DFT results

Calculations on Pt7IrRh4 (P-3m1) with DFT (r2SCAN) yield an average Bader charge of Rh of 0.15 e, an average Bader charge of Ir of 0.07 e and an average Bader charge of Pt of -0.10 e. With DFT (r2SCAN), we obtain for Ru2FeHf3 (P4/mmm) an average Bader charge of Hf of 1.47 e, an average Bader charge of Fe of -1.23 e and an average Bader charge of Ru of -1.60 e. With DFT (r2SCAN), we obtain for CaNbSi2O7 (C2) an average Bader charge of Ca of 1.64 e, an average Bader charge of Nb of 2.58 e, an average Bader charge of Si of 3.33 e and an average Bader charge of O of -1.55 e. Calculations on Ga3ZnV4 (Pmna) with DFT (r2SCAN) yield an average Bader charge of V of 0.61 e, an average Bader charge of Zn of -0.46 e and an average Bader charge of Ga of -0.66 e.